Calculated properties

compound; symmetry; case; theory; mean U by linear response [eV]; mean V to the ligands by linear response [eV]; d share of the valence-band top by PBEsol+U+V [%]
monoclinic AgCrF3; C2/c, #15; element: Cr; PBEsol+U+V; 6.85; 1.07; 68
rhombohedral NaMnCl4; R-3, #148; element: Mn; PBEsol+U+V; 6.29; 0.31; 1
triclinic Cs2AgAuCl6; P-1, #2; element: Au; PBEsol+U+V; 6.25; 0.09; 36
CoO; P63/mmc; element: Co; PBEsol+U+V; 6.94; 0.62; 23